Simulation summary

r2SCAN meta-GGA run on Y3Mg5(110) surface [#65], terminated by YMg over YMg and YMg finished: electron work function = 3.08 eV
r2SCAN meta-GGA run on LaMnIrSi2(103) surface [#119], terminated by a half layer of Mn over Si finished: electron work function = 3.45 eV